{"formula": "chalcopyrite ZnSiSb2", "case": "temperature: 300", "xc": "r²SCAN", "lattice thermal conductivity along c at 300 K by the Boltzmann equation in r2SCAN [W/(m K)]": 19.78}